Simulation summary

Rh2KSbAs (space group I4mm, No. 107) by r2SCAN → interband part of Im ε(ω) at a photon energy of 3 eV 8.5, interband part of Im ε(ω) at a photon energy of 5 eV 5.3